Simulation summary

Formula; Space group; Theory; Result
As4OsSi4; #1; PBEsol; "unit cell volume 167.9 Å³; number of formula units Z 1; volume per atom 18.65 Å³"
BrInS; #156; PET-OMat-S+D3(BJ) (machine-learned potential); "volume of the conventional unit cell 77.95 Å³; number of formula units Z 1"
AlBi2FeO6; #146; SevenNet-l3i5 (machine-learned potential); "conventional cell volume (hexagonal axes, Z = 3) 363.6 Å³; volume per atom 12.12 Å³"
As4Cd2GeSi; #82; r2SCAN+rVV10; "cell volume 388.3 Å³; number of formula units Z 2"
B1 CdTe; -; r2SCAN+rVV10; "cell volume 220.9 Å³; number of formula units Z 4; volume per atom 27.62 Å³"
Al2GaN2Sb; #119; r2SCAN; "volume of the unit cell 191.0 Å³; number of atoms in the cell 12; volume per atom 15.92 Å³"
ordered Ti0.25Zr0.75S2; #166; PBEsol; cell volume V (hexagonal axes, 36 atoms) 781.8 Å³
PdTa3Zn2; #123; HSE06; "unit cell volume 97.36 Å³; number of atoms in the cell 6"